Task: estimate the r2SCAN result for rhombohedral MgSi₂ (space group No. 166).
Answer: interband ε2 (3 eV) 23 and interband ε2 (5 eV) 9.1

Q: What does r2SCAN give for hexagonal ScRhSn (space group No. 189)?
A: The interband ε2 (3 eV) is 17 and the interband ε2 (5 eV) is 9.6.

Q: What does r2SCAN+rVV10 give for cubic AgBi₂S₄ (space group No. 227)?
A: The interband ε2 (0.5 eV) is 13, the interband ε2 (0.75 eV) is 4.8, the interband ε2 (1 eV) is 3.3, the interband ε2 (1.25 eV) is 2.7, the interband ε2 (1.5 eV) is 3.7 and the interband ε2 (2 eV) is 3.4.

Q: What does r2SCAN give for Mg8IrAg2 (space group C2/m)?
A: The interband ε2 (3 eV) is 8.9 and the interband ε2 (5 eV) is 2.8.

Q: What does r2SCAN give for orthorhombic CaLa₆Mg₅ (space group No. 65)?
A: The interband ε2 (3 eV) is 8.4 and the interband ε2 (5 eV) is 4.6.

Q: What does r2SCAN give for tetragonal Ag₄SbTe (space group No. 123)?
A: The interband ε2 (0.5 eV) is 17, the interband ε2 (0.75 eV) is 14, the interband ε2 (1 eV) is 14, the interband ε2 (1.25 eV) is 14, the interband ε2 (1.5 eV) is 14 and the interband ε2 (2 eV) is 12.

Q: What does r2SCAN give for tetragonal PdAu₂Zn (space group No. 139)?
A: The interband ε2 (0.5 eV) is 24, the interband ε2 (0.75 eV) is 13, the interband ε2 (1 eV) is 21, the interband ε2 (1.25 eV) is 18, the interband ε2 (1.5 eV) is 18 and the interband ε2 (2 eV) is 15.

Q: What does r2SCAN give for tetragonal ScPdPt₂ (space group No. 123)?
A: The interband ε2 (0.5 eV) is 19, the interband ε2 (0.75 eV) is 20, the interband ε2 (1 eV) is 22, the interband ε2 (1.25 eV) is 17, the interband ε2 (1.5 eV) is 17 and the interband ε2 (2 eV) is 33.

Task: estimate the r2SCAN result for orthorhombic Mg₂AgGa₃ (space group No. 25).
Answer: interband ε2 (3 eV) 10 and interband ε2 (5 eV) 2.8

Task: estimate the r2SCAN result for tetragonal Li₂ScSbO (space group No. 123).
Answer: interband ε2 (3 eV) 9.3 and interband ε2 (5 eV) 6.3

Q: What does r2SCAN give for Zr5Ga3O (space group P63/mcm)?
A: The interband ε2 (3 eV) is 15 and the interband ε2 (5 eV) is 8.3.

Q: What does r2SCAN give for YAu4In3 (space group R-3m)?
A: The interband ε2 (3 eV) is 12 and the interband ε2 (5 eV) is 4.3.

Q: What does r2SCAN give for monoclinic Y₂Zr₂N₃ (space group No. 12)?
A: The interband ε2 (0.5 eV) is 45, the interband ε2 (0.75 eV) is 33, the interband ε2 (1 eV) is 23, the interband ε2 (1.25 eV) is 21, the interband ε2 (1.5 eV) is 15 and the interband ε2 (2 eV) is 9.5.

Task: estimate the r2SCAN result for tetragonal Lu₅In₃O (space group No. 140).
Answer: interband ε2 (0.5 eV) 26, interband ε2 (0.75 eV) 39, interband ε2 (1 eV) 43, interband ε2 (1.25 eV) 44, interband ε2 (1.5 eV) 28 and interband ε2 (2 eV) 17

Q: What does r2SCAN give for trigonal Zr₁₀Bi₇ (space group No. 162)?
A: The interband ε2 (0.5 eV) is 67, the interband ε2 (0.75 eV) is 46, the interband ε2 (1 eV) is 38, the interband ε2 (1.25 eV) is 31, the interband ε2 (1.5 eV) is 27 and the interband ε2 (2 eV) is 17.

Q: What does r2SCAN give for trigonal Y₃CuAu₂ (space group No. 164)?
A: The interband ε2 (0.5 eV) is 64, the interband ε2 (0.75 eV) is 50, the interband ε2 (1 eV) is 27, the interband ε2 (1.25 eV) is 12, the interband ε2 (1.5 eV) is 6.4 and the interband ε2 (2 eV) is 5.0.

Task: estimate the r2SCAN result for La2Pd6AlB (space group R-3m).
Answer: interband ε2 (0.5 eV) 50, interband ε2 (0.75 eV) 49, interband ε2 (1 eV) 38, interband ε2 (1.25 eV) 24, interband ε2 (1.5 eV) 18 and interband ε2 (2 eV) 15

Task: estimate the r2SCAN result for tetragonal Ca₂PdCu₄Ge₃ (space group No. 115).
Answer: interband ε2 (0.5 eV) 85, interband ε2 (0.75 eV) 44, interband ε2 (1 eV) 30, interband ε2 (1.25 eV) 21, interband ε2 (1.5 eV) 18 and interband ε2 (2 eV) 12

Task: estimate the r2SCAN result for orthorhombic TaMo₃BeB₃ (space group No. 38).
Answer: interband ε2 (3 eV) 15 and interband ε2 (5 eV) 16

Task: estimate the r2SCAN result for tetragonal LiYbNb₂O₆F (space group No. 119).
Answer: interband ε2 (3 eV) 0.17 and interband ε2 (5 eV) 1.7

Task: estimate the r2SCAN result for tetragonal CaY₂SnC (space group No. 123).
Answer: interband ε2 (3 eV) 16 and interband ε2 (5 eV) 7.7

Task: estimate the r2SCAN result for monoclinic Pd₃Pt₂Zn₂ (space group No. 12).
Answer: interband ε2 (0.5 eV) 98, interband ε2 (0.75 eV) 62, interband ε2 (1 eV) 44, interband ε2 (1.25 eV) 38, interband ε2 (1.5 eV) 30 and interband ε2 (2 eV) 21

Task: estimate the r2SCAN result for tetragonal CaPdPtGe₂ (space group No. 129).
Answer: interband ε2 (3 eV) 5.7 and interband ε2 (5 eV) 6.1

Q: What does r2SCAN give for orthorhombic YPd₅P₂ (space group No. 71)?
A: The interband ε2 (3 eV) is 9.6 and the interband ε2 (5 eV) is 6.3.

Q: What does r2SCAN give for tetragonal HfCrIr₂ (space group No. 123)?
A: The interband ε2 (0.5 eV) is 39, the interband ε2 (0.75 eV) is 29, the interband ε2 (1 eV) is 24, the interband ε2 (1.25 eV) is 24, the interband ε2 (1.5 eV) is 34 and the interband ε2 (2 eV) is 24.

Q: What does r2SCAN give for orthorhombic SrPt₂Au₁₀ (space group No. 69)?
A: The interband ε2 (3 eV) is 11 and the interband ε2 (5 eV) is 5.6.

Task: estimate the r2SCAN result for orthorhombic TaIr₂ (space group No. 65).
Answer: interband ε2 (3 eV) 30 and interband ε2 (5 eV) 16

Q: What does r2SCAN give for La2AgAl (space group P4/mmm)?
A: The interband ε2 (0.5 eV) is 33, the interband ε2 (0.75 eV) is 34, the interband ε2 (1 eV) is 33, the interband ε2 (1.25 eV) is 37, the interband ε2 (1.5 eV) is 32 and the interband ε2 (2 eV) is 22.

Q: What does r2SCAN give for hexagonal Ti₃V₂Si₃ (space group No. 193)?
A: The interband ε2 (0.5 eV) is 48, the interband ε2 (0.75 eV) is 36, the interband ε2 (1 eV) is 36, the interband ε2 (1.25 eV) is 35, the interband ε2 (1.5 eV) is 32 and the interband ε2 (2 eV) is 23.

Q: What does r2SCAN give for orthorhombic Sr₃Rh₈B₆ (space group No. 69)?
A: The interband ε2 (3 eV) is 11 and the interband ε2 (5 eV) is 7.0.

Task: estimate the r2SCAN result for orthorhombic BaZn₄Ga₂ (space group No. 65).
Answer: interband ε2 (0.5 eV) 39, interband ε2 (0.75 eV) 38, interband ε2 (1 eV) 33, interband ε2 (1.25 eV) 25, interband ε2 (1.5 eV) 25 and interband ε2 (2 eV) 32

Task: estimate the r2SCAN+rVV10 result for cubic SrLa₆Te₈ (space group No. 225).
Answer: interband ε2 (0.5 eV) 1.1, interband ε2 (0.75 eV) 1.6, interband ε2 (1 eV) 4.5, interband ε2 (1.25 eV) 1.9, interband ε2 (1.5 eV) 1.9 and interband ε2 (2 eV) 2.2